- BaAcGaS4 in P21/m, No. 11: r²SCAN+rVV10 distance between the nearest gallium and sulfur atoms 2.25 Å, distance between the nearest actinium and sulfur atoms 2.99 Å, distance between the nearest barium and sulfur atoms 3.15 Å